Simulation summary

Zn2LuSbO6 (No. 146) was studied in PBEsol, where its cell volume (hexagonal axes) equals 350.2 Å³, its number of atoms in the cell equals 30 and its volume per atom equals 11.67 Å³. CoMnB2 (No. 31) was studied in PBEsol, where its cell volume equals 62.44 Å³ and its number of formula units Z equals 2.